When Mg2Hf3Pt3 in P63/mcm is calculated with r²SCAN, the width of hyperbolic range is 0.00 eV and the mean interband ε2 from 800 to 2500 nm is 37. When Rb2NaAgTiTe4 in C222 is calculated with HLE17, the electron effective mass is 1.92 m_e. We ran r²SCAN on MgIr4Zn2Ge in P4/mmm and found that its resistivity times mean free path along worst axis is 13.8 ×10⁻¹⁶ Ω m². When BaSnF6 in R-3m (on the lattice of BaIrF6) is calculated with SevenNet-l3i5 (machine-learned potential), the lowest optical phonon at the zone centre (negative if imaginary) is -41.42 cm⁻¹. We ran r²SCAN on ScTiCoRu in No. 216 and found that its log moment slope with log volume is 2.29 and its hydrostatic bulk modulus is 158 GPa. We ran r²SCAN on YMo₂Fe₅Co₅ in No. 2 and found that its mean Bader basin volume (Y) is 14.2 Å³, its mean Bader basin volume (Mo) is 15.0 Å³, its mean Bader basin volume (Fe) is 12.2 Å³ and its mean Bader basin volume (Co) is 13.5 Å³. When Ge₃SeTe₂ in No. 59 (uniaxial strain ε = -1.2% along [100]) is calculated with PET-OMat-S (machine-learned potential), the energy relative to the unstrained cell is 0.577 meV/atom and the uniaxial stress, positive in tension is -0.602 GPa. We ran r²SCAN+rVV10 on Ag₃CuSi₂Te₆ in No. 1 and found that its lattice thermal conductivity in its best direction at 300 K by the Boltzmann equation in r2SCAN is 0.60 W/(m K). We ran r²SCAN+rVV10 on Pb₂SiSe₄ in No. 14 and found that its mean Bader basin volume (Pb) is 26.6 Å³, its mean Bader basin volume (Si) is 8.0 Å³ and its mean Bader basin volume (Se) is 34.4 Å³. When CaCu₄Al₂ in No. 139 is calculated with r²SCAN, the absorption of a small sphere in water (400 to 700 nm) is 18 μm²/μm³ and the absorption of a small sphere in water (700 to 1350 nm) is 4.5 μm²/μm³. We ran SevenNet-l3i5 (machine-learned potential) on Mg₈S₃O₂SeTe₂ in No. 25 (remark: doubtful: it relaxed to a cell whose proportions differ from the given one's by over 8%) and found that its volume is 22.5 Å³/atom. When Na₆VI₈ in No. 225 is calculated with r²SCAN+U+rVV10, the energy above hull is 15 meV/atom, the density is 3.94 g/cm³ and the formation energy with spin-orbit coupling is -1.301 eV/atom. When Cu₂ZrTeSe₂ in No. 12 is calculated with r²SCAN, the electrons per atom (filled shells, Cu 3d) is 9.7, the band centre from the valence band top (filled shells, Cu 3d) is -2.61 eV, the electrons per atom (filled shells, Zr 4d) is 2.9, the band centre from the valence band top (filled shells, Zr 4d) is -3.08 eV, the electrons per atom (filled shells, Te 5s) is 1.8 and the band centre from the valence band top (filled shells, Te 5s) is -11.32 eV. When HgCrAsO₆ in No. 149 is calculated with r²SCAN+U, the states at Fermi level with spin-orbit coupling is 0.03 per eV per atom. We ran r²SCAN on Sr₃LaCr₂Mo₂O₁₂ in No. 6 and found that its largest atomic moment is 2.21 μB, its magnetisation is 0.15 T, its size of the spin polarisation at Fermi level is 100 % and its lead of parallel spins over the best other order is 52 meV per magnetic atom. We ran r²SCAN on IrCuZn in No. 12 and found that its quadrupole coupling size (Zn) is 12.8 MHz and its highest NQR line (Zn) is 3.42 MHz. We ran r²SCAN and r²SCAN+rVV10 on Ba₅OSe₄ in No. 79 and found that its electronic permittivity is 4.71, its ionic permittivity is 25.7, its refractive index is 2.17, its birefringence is 0.005, its reflectance below the gap is 0.136 and its electronic polarisability is 43.9 Å³ per formula unit. When Co₃Si in No. 194 (biaxially strained by +3% in the (101̄0) plane, cell otherwise fixed) is calculated with r²SCAN, the density of states within about 0.2 eV of the Fermi level is 0.985 states/eV per atom, the energy relative to the unstrained cell is 34.51 meV/atom and the mean in-plane stress, positive in tension is 16.77 GPa. We ran r²SCAN on JDF-L1 (Na₂TiSi₄O₁₁·2H₂O) and found that its mean Bader basin volume (Na) is 8.7 Å³, its mean Bader basin volume (Ti) is 7.8 Å³, its mean Bader basin volume (H) is 2.2 Å³, its mean Bader basin volume (Si) is 2.7 Å³ and its mean Bader basin volume (O) is 18.2 Å³. When In₂SnSe₅ in No. 1 is calculated with r²SCAN+rVV10, the gap slope with pressure is -33.6 meV/GPa, the theoretical gap slope with log volume is 0.52 eV, the theoretical least direct gap slope with log volume is 0.52 eV and the hydrostatic bulk modulus is 15.5 GPa. When Sb on the B site (Sb(B)) in wurtzite BP (1 of 36 replaced) is calculated with r²SCAN+D3(BJ)-ATM (remark: doubtful), the substitution energy is 6.98 eV. We ran r²SCAN on Mg₈PtIn₂ in No. 71 and found that its field gradient Vzz (In) is -4.23 ×10²¹ V/m², its field gradient's asymmetry (In) is 0.11, its quadrupole coupling size (In) is 79.0 MHz and its highest NQR line (In) is 13.1 MHz. When a film of cubic YIr₂(100) on tetragonal Ba₄As₂O(001) is calculated with r²SCAN+rVV10 (remark: this method failed a lab check: work of separation), the work of separation is 2.24 J/m². We ran r²SCAN on the FeBe₂(210) surface in No. 227 and found that its work function is 4.42 eV.